DFT results

Q: What does WC give for Cu3Au-type VPt3?
A: The net magnetic moment per formula unit is 1.26 μB.